Calculations on MnSbO4 (I41md) with r2SCAN+rVV10 yield a density of 6.11 g/cm³ and a states at Fermi level of 0.125 per eV per atom.

With HSEsol, we obtain for Zn3Al2Te6 (Cm, No. 8) a volume of 29.5 Å³ per atom.